Computed values

* alpha-PbO2: GGA-PBE magnetic moment 0.00 μB per formula unit